Simulation summary

r2SCAN+rVV10 predicts that Sn$_{2}$AsSe (space group R$\bar{3}$m, No. 166) has a centroid of the occupied As 4p PDOS (E$_{F}$ = 0) of -3.22 eV, a Se 4p orbital occupancy per atom of 4.4 and a centroid of the occupied Se 4p PDOS (E$_{F}$ = 0) of -3.44 eV.
r2SCAN+U gives Cs$_{3}$Ag$_{2}$PuBr$_{9}$ (space group P$\bar{3}$m1, No. 164) a centroid of the occupied Pu 5f PDOS (E$_{F}$ = 0) of -1.60 eV, a Br 4p orbital occupancy per atom of 5.5 and a centroid of the occupied Br 4p PDOS (E$_{F}$ = 0) of -2.23 eV.
DFT (r2SCAN) predicts that Y3GeSe2 (space group P-3m1) has a centroid of the occupied Se 4p PDOS (E$_{F}$ = 0) of -4.92 eV.
r2SCAN+rVV10 predicts that Y8CTe3S3 (space group R-3m) has a centroid of the occupied Te 5p PDOS (E$_{F}$ = 0) of -4.04 eV, a S 3p orbital occupancy per atom of 4.6 and a centroid of the occupied S 3p PDOS (E$_{F}$ = 0) of -5.46 eV.
r2SCAN+rVV10 gives Ge$_{2}$IrTe$_{2}$Se$_{2}$ (space group C2/m, No. 12) a centroid of the occupied Te 5s PDOS (E$_{F}$ = 0) of -11.28 eV, a Te 5p orbital occupancy per atom of 4.0, a centroid of the occupied Te 5p PDOS (E$_{F}$ = 0) of -3.10 eV, a Se 4p orbital occupancy per atom of 4.3 and a centroid of the occupied Se 4p PDOS (E$_{F}$ = 0) of -2.68 eV.
r2SCAN+rVV10 predicts that K$_{4}$NaCe$_{3}$S$_{8}$ (space group R$\bar{3}$m, No. 166) has a centroid of the occupied S 3p PDOS (E$_{F}$ = 0) of -2.22 eV.
DFT (r2SCAN) gives Lu$_{2}$Co$_{12}$P$_{7}$ (space group P$\bar{6}$, No. 174) a centroid of the occupied P 3p PDOS (E$_{F}$ = 0) of -5.60 eV.
DFT (r2SCAN) predicts that Sc$_{4}$InGaC$_{2}$ (space group P$\bar{6}$m2, No. 187) has a centroid of the occupied Ga 4s PDOS (E$_{F}$ = 0) of -5.34 eV, a Ga 4p orbital occupancy per atom of 2.3, a centroid of the occupied Ga 4p PDOS (E$_{F}$ = 0) of -1.45 eV, a C 2p orbital occupancy per atom of 3.5 and a centroid of the occupied C 2p PDOS (E$_{F}$ = 0) of -1.88 eV.
DFT (r2SCAN) predicts that Y$_{4}$C$_{2}$BiS (space group P$\bar{6}$m2, No. 187) has a centroid of the occupied Bi 6p PDOS (E$_{F}$ = 0) of -2.59 eV, a S 3p orbital occupancy per atom of 4.7 and a centroid of the occupied S 3p PDOS (E$_{F}$ = 0) of -4.15 eV.
r2SCAN+rVV10 predicts that CuInZrTe$_{2}$Se (space group Cmcm, No. 63) has a centroid of the occupied Zr 4d PDOS (E$_{F}$ = 0) of -3.14 eV, a Te 5s orbital occupancy per atom of 1.8, a centroid of the occupied Te 5s PDOS (E$_{F}$ = 0) of -11.55 eV, a Te 5p orbital occupancy per atom of 4.4, a centroid of the occupied Te 5p PDOS (E$_{F}$ = 0) of -3.06 eV and a Se 4p orbital occupancy per atom of 4.7.
r2SCAN+rVV10 gives La$_{2}$ZnSnBi$_{3}$ (space group P$\bar{4}$m2, No. 115) a centroid of the occupied Bi 6p PDOS (E$_{F}$ = 0) of -2.12 eV.
DFT (r2SCAN) predicts that InTi5Se2S6 (space group C2/m) has a centroid of the occupied Se 4p PDOS (E$_{F}$ = 0) of -3.42 eV, a S 3p orbital occupancy per atom of 4.6 and a centroid of the occupied S 3p PDOS (E$_{F}$ = 0) of -4.26 eV.
r2SCAN+rVV10 predicts that Y$_{4}$Sb$_{2}$AsS (space group P2/m, No. 10) has a centroid of the occupied As 4s PDOS (E$_{F}$ = 0) of -11.30 eV, an As 4p orbital occupancy per atom of 4.0, a centroid of the occupied As 4p PDOS (E$_{F}$ = 0) of -3.19 eV, a S 3p orbital occupancy per atom of 4.7 and a centroid of the occupied S 3p PDOS (E$_{F}$ = 0) of -5.07 eV.
DFT (r2SCAN) predicts that CuHfTiS$_{4}$ (space group Imma, No. 74) has a centroid of the occupied S 3p PDOS (E$_{F}$ = 0) of -4.30 eV.
DFT (r2SCAN) predicts that Y$_{8}$PtSe$_{3}$S$_{4}$ (space group R$\bar{3}$m, No. 166) has a centroid of the occupied S 3p PDOS (E$_{F}$ = 0) of -5.42 eV.
r2SCAN+rVV10 predicts that BiMn4Se8 (space group R-3m) has a centroid of the occupied Se 4p PDOS (E$_{F}$ = 0) of -3.20 eV.